Calculated properties

Within r²SCAN+rVV10 shifted to the HSE06 gap, TlLiNa2Cl6 (space group No. 146) is found to have a refractive index at 589 nm (across c) of 1.82 and a refractive index at 589 nm (along c) of 1.78.
Pt2La4O (space group No. 139) was studied in r2SCAN, where its electrons per atom (filled shells, O 2p) equals 4.7 and its band centre from the Fermi level (filled shells, O 2p) equals -5.19 eV.
Within r²SCAN+rVV10, Ni2Gd2Cl (space group No. 194) is found to have a shear modulus of 19 GPa and a Young's modulus of 53 GPa.
Within r2SCAN, SrAg3O4 (space group Pm-3n) is found to have a bulk modulus of 129 GPa.
Within r2SCAN, SnAg4Ba2Ge3 (space group No. 115) is found to have a states at the Fermi level of 0.44 per eV per atom.
Within PBEsol, Hf3TiC4 (space group Cmmm) is found to have a lowest optical phonon at the zone centre (negative if imaginary) of 136.4 cm⁻¹, an electron-phonon coupling constant λ of 0.198 and an electrons' mean free path at 300 K of 20.13 nm.
Within r²SCAN+U, MoNb2Sr3O9 (space group No. 164) is found to have an elastic constant (C11) of 283 GPa, an elastic constant (C12) of 112 GPa, an elastic constant (C13) of 134 GPa, an elastic constant (C33) of 267 GPa, an elastic constant (C44) of 111 GPa and an elastic constant (C14) of -31.4 GPa.
Within r²SCAN+rVV10, the fcc Cu(110)/trigonal Ge2As2Te5(0001) interface (remark: this method failed a lab check: work of separation) is found to have a work of separation of 1.42 J/m².
CoCuBr4 (space group No. 82) was studied in r²SCAN+U+rVV10, where its mean Bader charge (Cu) equals 0.81 e, its mean Bader charge (Co) equals 1.09 e and its mean Bader charge (Br) equals -0.47 e.
inverse trirutile Cr2WO6 (space group P42/mnm) was studied in r²SCAN+U, with HSE06's ε∞, where its highest vibration at Γ, with the longitudinal shift equals 861 cm⁻¹ and its static birefringence equals 0.324.
Within HSE06 with spin–orbit coupling, electrons as charge carriers in NiNaIO6 (space group No. 149) is found to have a Seebeck coefficient at 300 K (doping 1e+18 per cm³) of -696 μV/K, a Seebeck coefficient at 300 K (doping 1e+19 per cm³) of -498 μV/K, a Seebeck coefficient at 300 K (doping 1e+20 per cm³) of -303 μV/K and a Seebeck coefficient at 300 K (doping 1e+21 per cm³) of -129 μV/K.
Al2MnGe (space group No. 63) was studied in r2SCAN, where its shear modulus equals 73 GPa and its Young's modulus equals 177 GPa.